Simulation summary

cubic Ca8 N4 S1 in F-43m, No. 216 | DFT-r2SCAN | Ca phonon band center: 200 cm^-1 | N phonon band center: 346 cm^-1 | S phonon band center: 211 cm^-1
Ti3Zn3O in Fd-3m | DFT-r2SCAN | Ti phonon band center: 225 cm^-1 | Zn phonon band center: 173 cm^-1 | O phonon band center: 431 cm^-1
anti-Ruddlesden-Popper Ca4Sb2O in I4/mmm | r2SCAN+rVV10 | Ca phonon band center: 177 cm^-1 | Sb phonon band center: 104 cm^-1 | O phonon band center: 307 cm^-1
tetragonal Ga1 Sb2 Ti5 in I4/mcm, No. 140 | DFT-r2SCAN | Ti phonon band center: 213 cm^-1 | Ga phonon band center: 185 cm^-1 | Sb phonon band center: 144 cm^-1
monoclinic Lu1 O4 Y1 in Cm, No. 8 | DFT-r2SCAN | Lu phonon band center: 141 cm^-1 | Y phonon band center: 205 cm^-1 | O phonon band center: 429 cm^-1
Pd5Se8 in F-43m | DFT-r2SCAN | Pd phonon band center: 159 cm^-1 | Se phonon band center: 154 cm^-1
wurtzite ZnTe in P63mc | r2SCAN+rVV10 | Zn phonon band center: 140 cm^-1 | Te phonon band center: 117 cm^-1
Cu2ZnGeTe2S2 in C2 | DFT-r2SCAN | Cu phonon band center: 121 cm^-1 | Zn phonon band center: 135 cm^-1 | Ge phonon band center: 184 cm^-1 | Te phonon band center: 120 cm^-1 | S phonon band center: 261 cm^-1
tetragonal Cr1 O4 Y1 in I4<sub>1</sub>22, No. 98 | r2SCAN+U | Y phonon band center: 178 cm^-1 | Cr phonon band center: 401 cm^-1 | O phonon band center: 420 cm^-1
monoclinic Se6 Sn1 Te2 in C2/m, No. 12 | r2SCAN+rVV10 | Sn phonon band center: 123 cm^-1 | Te phonon band center: 109 cm^-1 | Se phonon band center: 124 cm^-1
monoclinic Ca1 F6 Sn2 in C2/c, No. 15 | DFT-r2SCAN | Ca phonon band center: 212 cm^-1 | Sn phonon band center: 124 cm^-1 | F phonon band center: 255 cm^-1
cubic Al16 Pd7 Zr6 in Fm-3m, No. 225 | DFT-r2SCAN | Zr phonon band center: 155 cm^-1 | Pd phonon band center: 141 cm^-1 | Al phonon band center: 281 cm^-1